DFT results

Lu$_{3}$BiO$_{3}$ (C2/m, no. 12), temp. 300 K by r²SCAN => median free path (heat carriers) 6.7 nm, median speed (heat carriers) 1.8 km/s, median lifetime (heat carriers) 4.7 ps
NaCl-type indium(II) telluride by r2SCAN+rVV10 => elastic constant (C11) 77.1 GPa, elastic constant (C12) 35.8 GPa, elastic constant (C44) 12.9 GPa
Pu$_{2}$N$_{2}$Te (I4/mmm, no. 139) by r²SCAN => unscreened plasma energy of free electrons 0.89 eV, lowest plasmon 15.98 eV, sunlight absorbed by an opaque piece 62 %, daylight through a 10 nm film 50 %, mean interband ε2 from 800 to 2500 nm 16
AgGe$_{2}$Te$_{3}$ (C2/c, no. 15), under biaxial strain of -2% in the (010) plane by GGA-PBEsol => volume 24 Å³/atom
AlMoO$_{3}$(PO$_{4}$) (P$\bar{1}$, no. 2) by r2SCAN+rVV10 => magnetic moment 0.0 μB/atom
GaNb$_{3}$(PO$_{4}$)$_{6}$ (R3, no. 146) by r²SCAN => calculated band gap 3.5 eV
Pr3Au3Bi4 (I-43d), at 300 K by r2SCAN+rVV10 => lattice thermal conductivity 1.6 W/(m K), isotopically pure lattice thermal conductivity 1.6 W/(m K), lattice thermal conductivity in 100 nm grains 0.97 W/(m K), lattice thermal diffusivity 1.0 mm²/s, isochoric heat capacity 1.51 MJ/(m³ K), heat capacity weighted anharmonic linewidth percent of frequency 1.5
ordered Mg$_{0.5}$Hg$_{0.5}$B$_{2}$C$_{8}$N$_{8}$ (P$\bar{3}$m1, no. 164) by HSE06+D3 => volume 16 Å³/atom